DFT results

Ca3MoO6 (space group P21/c) by HSEsol => magnetic moment per formula unit 0.00 μB
Na<sub>3</sub>SbS<sub>4</sub> (space group I-43m) by r2SCAN => magnetic moment per formula unit 0.00 μB
Cu<sub>2</sub>ScInO<sub>4</sub> (space group R-3m) by r2SCAN => magnetic moment per formula unit 0.00 μB
AlIrTa<sub>2</sub>O<sub>8</sub> (space group P-42<sub>1</sub>m) by HSE06 => magnetic moment per formula unit 0.00 μB
K2NiF4-type Sr<sub>2</sub>VO<sub>4</sub> by r2SCANh => magnetic moment per formula unit 0.00 μB
Ca<sub>4</sub>Ag<sub>3</sub>Sn (space group Pm) by r2SCAN => magnetic moment per formula unit 0.00 μB
SnMo2O6 (space group P21/c) by r2SCAN => magnetic moment per formula unit 0.00 μB
Fe<sub>2</sub>Pt<sub>3</sub>Ni<sub>3</sub> (space group P-4m2) by vdW-DF-cx (remark: another spin order may be lower) => magnetic moment per formula unit 9.35 μB
VS<sub>3</sub> (space group P2<sub>1</sub>/m) by r2SCAN+rVV10 => magnetic moment per formula unit 0.00 μB
K<sub>4</sub>BN<sub>2</sub>Cl (space group P2<sub>1</sub>/m) by r2SCAN => magnetic moment per formula unit 0.00 μB
L12 VRh<sub>3</sub> by r2SCAN => magnetic moment per formula unit 0.00 μB
LiZrAlC<sub>2</sub> (space group P2/m) by r2SCAN => magnetic moment per formula unit 0.00 μB
Ag<sub>8</sub>WSb<sub>7</sub>Te<sub>16</sub> (space group R-3m) by r2SCAN (remark: the magnetic order is undecided) => magnetic moment per formula unit 2.93 μB
Cs<sub>2</sub>SrBr<sub>4</sub> (space group Pbam) by r2SCAN+rVV10 => magnetic moment per formula unit 0.00 μB
CoVF<sub>8</sub> (space group P2<sub>1</sub>) by r2SCAN+U => magnetic moment per formula unit 0.00 μB
Co3InN (space group Pm-3m) by r2SCAN => magnetic moment per formula unit 3.29 μB
Zr<sub>3</sub>Si<sub>2</sub>B<sub>4</sub> (space group Immm) by PBE => magnetic moment per formula unit 0.00 μB
perovskite-type YRh3B (space group Pm-3m) by r2SCAN => magnetic moment per formula unit 0.54 μB
Sr5TaSbN4 (space group P4/nmm) by r2SCAN+rVV10 => magnetic moment per formula unit 0.00 μB
MgCu2-type TbAl<sub>2</sub> by r2SCAN (remark: 4f moments left out) => magnetic moment per formula unit 0.00 μB
Zr<sub>5</sub>Fe<sub>2</sub>Pd (space group I4/mcm) by r2SCAN => magnetic moment per formula unit 0.00 μB
Fe<sub>4</sub>Co<sub>3</sub>Ni (space group R-3m) by r2SCAN => magnetic moment per formula unit 18.46 μB
Pt<sub>2</sub>AuCd (space group P2/m) by PBE => magnetic moment per formula unit 0.00 μB
CsTaN<sub>2</sub> (space group I-42d) by HSEsol => magnetic moment per formula unit 0.00 μB